Computed values

compound	symmetry	theory	cell volume (12 atoms) [Å³]	volume per atom [Å³]
ScZr11	P6/mmm	r²SCAN	280.7	23.39